First-principles data

According to HSE06, Ba2HFI2 [P-4m2, #115] (under uniaxial strain of +1.6% in the [110] direction) has a calculated band gap of 4.5 eV.

At the r2SCAN level, Fe$_6$CoAl [Cmmm] shows an energy of formation of -0.1 eV per atom.